| Crystal | Symmetry | Functional | Remark | Result |
|---|---|---|---|---|
| CrWF7 | P21 | r2SCAN+U+rVV10 | the magnetic order is undecided | net moment 1.50 μB/formula unit |
| hexagonal Zr3MnCuAs4 | P63mc | r2SCAN | - | net magnetic moment 0.00 μB/formula unit |
| KSr3SbO6 | R-3c | r2SCAN | - | magnetic moment per formula unit 0.00 μB |
| hexagonal La2SiI | P63/mmc | r2SCAN | - | total magnetic moment per formula unit 0.00 μB |
| hexagonal Zr5Bi3 | P63/mcm | r2SCAN | - | total magnetic moment 1.24 μB per formula unit |
| hexagonal Ca3Mn3SiGe2 | P63/mmc | PBE | - | net moment m per formula unit 0.00 Bohr magnetons |
| trigonal Fe3Al2O2N | P-3m1 | r2SCAN | the magnetic order is undecided | total spin moment 8.95 μB/formula unit |
| orthorhombic Li4AsH | Cmc21 | r2SCAN+rVV10 | - | net magnetic moment 0.00 μB per formula unit |
| tetragonal Fe2PtNi | P4/mmm | RPBE | - | magnetic moment 6.78 μB per formula unit |
| monoclinic V3Mn3Sn2 | Pm | AM05 | doubtful; another spin order may be lower | magnetic moment 3.74 μB/formula unit |
| orthorhombic Na4TiS4 | Pnma | r2SCAN+rVV10 | - | net moment m per formula unit 0.00 Bohr magnetons |
| pyrite-type rhodium ditelluride | - | r2SCAN+rVV10 | - | magnetic moment 0.00 μB/formula unit |
| orthorhombic CaPd | Cmcm | PBEsol | - | net moment per formula unit 0.00 μB |
| LiCaAs | Pnma | HSE06 | - | total magnetic moment per formula unit 0.00 μB |
| cubic Li6PdBr6Cl2 | Fm-3m | r2SCAN | - | total magnetic moment per formula unit 0.00 μB |
| NaCl-type gadolinium arsenide | - | r2SCAN | - | magnetic moment per formula unit 0.00 μB |